DFT results

| Formula | Symmetry | Functional | Result |
|---|---|---|---|
| monoclinic PtTiS2Te2 | P2/m | vdW-DF-cx | unit cell volume 132.4 Å³; number of atoms in the cell 6; volume per atom 22.06 Å³ |
| triclinic CuScLu2O6 | P-1 | SevenNet-0 (machine-learned potential) | unit cell volume 119.4 Å³; number of atoms in the cell 10; volume per atom 11.94 Å³ |
| tetragonal ReNaO4 | I4_1/a | DFT (PBEsol) | unit cell volume (24 atoms) 334.6 Å³ |
| rhombohedral Ti2NAs | R3m | r²SCAN+SOC | unit cell volume (hexagonal axes) 153.8 Å³; number of atoms in the cell 12; volume per atom 12.82 Å³ |